First-principles data

DFT (r2SCAN) gives Al₂Pd₉Cr (space group P4/mmm, No. 123) a net magnetic moment of 0.00 μB per formula unit.